Calculated properties

CsRbSiOSeS (C2/m) was studied in r2SCAN+rVV10, where its mean Bader basin volume (Cs) equals 39.0 Å³, its mean Bader basin volume (Rb) equals 30.6 Å³, its mean Bader basin volume (Si) equals 5.0 Å³, its mean Bader basin volume (O) equals 19.3 Å³, its mean Bader basin volume (Se) equals 46.1 Å³ and its mean Bader basin volume (S) equals 37.9 Å³.

Within r²SCAN, LaCuAu3 (Cmcm) is found to have a mean Bader basin volume (La) of 22.0 Å³, a mean Bader basin volume (Cu) of 13.2 Å³ and a mean Bader basin volume (Au) of 23.2 Å³.

Within r2SCAN+rVV10, triclinic C12H12Ho2N2O16 (P-1) is found to have a mean Bader basin volume (N) of 10.5 Å³, a mean Bader basin volume (H) of 4.6 Å³, a mean Bader basin volume (Ho) of 12.5 Å³, a mean Bader basin volume (C) of 5.9 Å³ and a mean Bader basin volume (O) of 15.7 Å³.

trigonal Bi2Ca3 (P-3m1) was studied in r2SCAN+rVV10, where its mean Bader basin volume (Ca) equals 16.9 Å³ and its mean Bader basin volume (Bi) equals 62.1 Å³.

tetragonal Fe11Ge5 (P4/mmm) was studied in r²SCAN, where its mean Bader basin volume (Fe) equals 11.5 Å³ and its mean Bader basin volume (Ge) equals 15.0 Å³.

Within r2SCAN+U, monoclinic Cu4Tl3NaTe2O12 (C2/m) is found to have a mean Bader basin volume (Na) of 8.4 Å³, a mean Bader basin volume (Tl) of 27.8 Å³, a mean Bader basin volume (Cu) of 9.8 Å³, a mean Bader basin volume (Te) of 8.6 Å³ and a mean Bader basin volume (O) of 13.3 Å³.

tetragonal SnBe2SiP4 (I-4) was studied in r²SCAN, where its mean Bader basin volume (Be) equals 2.4 Å³, its mean Bader basin volume (Sn) equals 20.5 Å³, its mean Bader basin volume (Si) equals 9.0 Å³ and its mean Bader basin volume (P) equals 27.9 Å³.

Within r²SCAN, hexagonal Al3Hf2Mg (P63/mmc) is found to have a mean Bader basin volume (Mg) of 5.5 Å³, a mean Bader basin volume (Hf) of 19.6 Å³ and a mean Bader basin volume (Al) of 21.0 Å³.

Within r2SCAN+rVV10, C6O10N10F2 (P21/c) is found to have a mean Bader basin volume (C) of 6.1 Å³, a mean Bader basin volume (O) of 15.5 Å³, a mean Bader basin volume (N) of 11.0 Å³ and a mean Bader basin volume (F) of 13.6 Å³.

trigonal MnCu2Cs3Br8 (P-3m1) was studied in r2SCAN+U+rVV10, where its mean Bader basin volume (Cs) equals 38.8 Å³, its mean Bader basin volume (Cu) equals 15.1 Å³, its mean Bader basin volume (Mn) equals 12.0 Å³ and its mean Bader basin volume (Br) equals 38.7 Å³.

tetragonal Hg3Rb4Cl10 (I4/mmm) was studied in r2SCAN+rVV10, where its mean Bader basin volume (Rb) equals 29.7 Å³, its mean Bader basin volume (Hg) equals 18.8 Å³ and its mean Bader basin volume (Cl) equals 32.2 Å³.

Within r²SCAN, hexagonal SnHfIr2 (P63/mmc) is found to have a mean Bader basin volume (Hf) of 13.2 Å³, a mean Bader basin volume (Ir) of 21.2 Å³ and a mean Bader basin volume (Sn) of 16.4 Å³.

Within r2SCAN+rVV10, monoclinic Ra2HOAt (C2/m) is found to have a mean Bader basin volume (Ra) of 33.0 Å³, a mean Bader basin volume (O) of 20.3 Å³, a mean Bader basin volume (H) of 13.6 Å³ and a mean Bader basin volume (At) of 57.8 Å³.

ScMoGe (Pnma) was studied in r²SCAN, where its mean Bader basin volume (Sc) equals 11.2 Å³, its mean Bader basin volume (Mo) equals 19.4 Å³ and its mean Bader basin volume (Ge) equals 21.8 Å³.

Within r²SCAN, Sr7Ag2Au2 (Imm2) is found to have a mean Bader basin volume (Sr) of 26.0 Å³, a mean Bader basin volume (Ag) of 53.7 Å³ and a mean Bader basin volume (Au) of 54.3 Å³.

rhombohedral RhAuF6 (R-3) was studied in r²SCAN, where its mean Bader basin volume (Au) equals 15.9 Å³, its mean Bader basin volume (Rh) equals 11.1 Å³ and its mean Bader basin volume (F) equals 12.8 Å³.